Simulation summary

Ta2NbSi2 [P4/mbm, No. 127]
functional: MS-B86bl
cell volume (Z = 2): 156.8 Å³
volume per atom: 15.68 Å³

orthorhombic germanium disulfide [Fdd2, No. 43]
functional: r2SCAN+D4
cell volume (Z = 24): 1840 Å³

silver gallium sulfide [P3m1, No. 156]
functional: PET-MAD-S 1.6 (machine-learned potential)
cell volume (Z = 1): 75.50 Å³

GeBi2Se2Te2 [Imm2, No. 44]
functional: PBE
cell volume: 455.7 Å³
number of formula units Z: 2
volume per atom: 32.55 Å³

C2H6Zn [P2_1/c, No. 14]
functional: r2SCAN+D3(BJ)
remark: doubtful: two programs disagree under rVV10
cell volume: 333.2 Å³
number of atoms in the cell: 36

KNbO2S [P4mm]
functional: PBEsol
cell volume: 91.41 Å³
number of atoms in the cell: 5

Sr2IrRhIn4 [Amm2, No. 38]
functional: PET-OMat-S (machine-learned potential)
cell volume: 396.8 Å³
number of formula units Z: 2

NaCuF4 [P2_1/c, No. 14]
functional: r2SCAN
cell volume: 145.0 Å³
number of formula units Z: 2

B3N2As [R32, No. 155]
functional: rev-vdW-DF2
cell volume (hexagonal axes, Z = 6): 477.8 Å³
volume per atom: 13.27 Å³

Gd6CoCl10 [P-1, No. 2]
functional: r2SCAN+rVV10
cell volume: 468.0 Å³
number of formula units Z: 1
volume per atom: 27.53 Å³

BaMgCl4 [I4_1/a, No. 88]
functional: r2SCAN+rVV10
cell volume (24 atoms): 678.0 Å³

Pd6Sn2Si [P-62m, No. 189]
functional: PET-MAD-S 1.6 (machine-learned potential)
cell volume (9 atoms): 145.4 Å³

Mg2Sc2InGaC4 [I-42m, No. 121]
functional: PET-OMat-S (machine-learned potential)
cell volume: 312.4 Å³
number of formula units Z: 2

Cs2CaZrTe4 [P2/m, No. 10]
functional: r2SCAN
cell volume: 309.2 Å³
number of atoms in the cell: 8

rhombohedral germanium telluride
functional: r2SCANh
cell volume (hexagonal axes, Z = 3): 168.8 Å³
volume per atom: 28.13 Å³

zinc-blende InAs [F-43m]
functional: PET-OMat-S (machine-learned potential)
cell volume (Z = 4): 237.5 Å³

Ba2PbO2S2 [P2_1/m, No. 11]
functional: PBEsol
cell volume (14 atoms): 320.2 Å³
volume per atom: 22.87 Å³

Mn3CoNi4 [I4/mmm]
functional: PBEsol
cell volume (Z = 2): 168.7 Å³

SnSiGe2 [R3m, No. 160]
functional: GFN1-xTB (tight binding)
cell volume (hexagonal axes): 304.1 Å³
number of formula units Z: 3
volume per atom: 25.35 Å³

Ga4PAs2Sb [P-4m2]
functional: r2SCAN-L
cell volume: 189.5 Å³
number of atoms in the cell: 8

Ag3Au2 [Immm, No. 71]
functional: r2SCAN
cell volume: 173.5 Å³
number of formula units Z: 2
volume per atom: 17.35 Å³

MgS2 [Pa-3, No. 205]
functional: LAK
cell volume: 229.9 Å³
number of atoms in the cell: 12
volume per atom: 19.16 Å³

PbF2 [Fm-3m]
functional: PET-OMAD-S (machine-learned potential)
cell volume: 205.3 Å³
number of formula units Z: 4

CeLiGe [P6_3/mmc, No. 194]
functional: HISS
remark: doubtful: the run may have ended in a false, metastable or unconverged electronic or spin state
cell volume: 129.1 Å³
number of atoms in the cell: 6